First-principles data

compound, symmetry, method, remark, result
Li₄BeCl₆, Cc, r2SCAN+rVV10, -, unit cell volume (Z = 4) 868.1 Å³
Hf3O2Se2S2, P-3m1, r2SCAN+rVV10, -, unit cell volume (9 atoms) 174.8 Å³
Cd₂Si₂PAs₃, C2, HSE, -, unit cell volume 372.2 Å³; number of formula units Z 2; volume per atom 23.26 Å³
Pd₂CuZn₂Al, Pmc2₁, r²SCAN, -, unit cell volume 163.3 Å³; number of formula units Z 2
PtNi₇, P-6m2, r²SCAN, -, unit cell volume (Z = 1) 90.20 Å³
Al₂NP, P-6m2, DFT-LDA, -, unit cell volume 76.33 Å³; number of formula units Z 1
La8V7TcO32, P1, HSE, -, unit cell volume 670.6 Å³; number of atoms in the cell 48; volume per atom 13.97 Å³
ordered LiGaSe₁.₅S₀.₅, Cm, PET-OMAD-S (machine-learned potential), -, unit cell volume (16 atoms) 352.2 Å³
Li4MnO3, P63/mmc, r2SCAN+U, -, unit cell volume 151.8 Å³; number of atoms in the cell 16
ordered In₀.₇₅Ga₀.₂₅P, I-42m, r2SCAN+rVV10, -, unit cell volume 384.3 Å³; number of atoms in the cell 16; volume per atom 24.02 Å³
GdLaN₂, R-3m, r²SCAN, -, "unit cell volume (hexagonal axes, Z = 3) 203.7 Å³"
Bi, P6/mmm, r²SCAN, -, unit cell volume 33.14 Å³; number of atoms in the cell 1
KAlTe2, C2/c, SevenNet-l3i5+D3(BJ) (machine-learned potential), -, unit cell volume 552.8 Å³; number of formula units Z 4
YSc₂P₃, P4/mmm, BLYP, -, unit cell volume 254.2 Å³; number of formula units Z 2; volume per atom 21.18 Å³
FePt₂Rh, I-4m2, r²SCAN, doubtful, unit cell volume (8 atoms) 114.6 Å³; volume per atom 14.32 Å³
ordered LaSb₀.₂₅As₀.₅P₀.₂₅, P2/m, r2SCAN+rVV10, -, unit cell volume (8 atoms) 242.6 Å³; volume per atom 30.32 Å³
Ti3Si5Ge, C2, GGA-PBEsol, -, unit cell volume 253.6 Å³; number of atoms in the cell 18
B₂NAs, R3m, PW91, -, "unit cell volume (hexagonal axes, Z = 3) 120.5 Å³"
NiPd₁₁Zn₄, P-42m, r²SCAN, -, unit cell volume (Z = 1) 229.0 Å³
Cd₄HgS₃Te₂, Cm, GGA-PBEsol, -, unit cell volume 563.2 Å³; number of formula units Z 2
Ti₅C₂N₃, C2/m, revPBE, -, unit cell volume (Z = 2) 199.3 Å³; volume per atom 9.967 Å³
RbBrF₂, R-3m, SOGGA, -, "unit cell volume (hexagonal axes, Z = 3) 322.7 Å³"
Ag₄Al, I4/m, EAM (force field), -, unit cell volume (Z = 2) 169.1 Å³
NiFe2, Fm-3m, MACE-MPA-0 (machine-learned potential), -, unit cell volume 168.9 Å³; number of atoms in the cell 12; volume per atom 14.08 Å³
Sn, P6/mmm, r2SCAN+rVV10, -, unit cell volume (1 atom) 27.04 Å³
LiAuCl₂, R-3m, r2SCAN+D3(BJ), -, "unit cell volume (hexagonal axes, 12 atoms) 223.8 Å³"
Zr₂TiO₆, Pc, r²SCAN, -, unit cell volume (36 atoms) 406.4 Å³; volume per atom 11.29 Å³
Rb₂TlI₃, Immm, r²SCAN, -, unit cell volume (12 atoms) 579.3 Å³; volume per atom 48.27 Å³
fluorite-type NiSi₂, -, PET-OMat-S (machine-learned potential), -, unit cell volume (12 atoms) 160.1 Å³
Cd4AgGaO6, P2/m, GGA-PBEsol, -, unit cell volume (12 atoms) 149.5 Å³
full-Heusler Ba₂AuSb, -, optB86b-vdW, -, unit cell volume (16 atoms) 545.0 Å³
AgInSTe, I2₁2₁2₁, GGA-PBEsol, -, unit cell volume (16 atoms) 448.6 Å³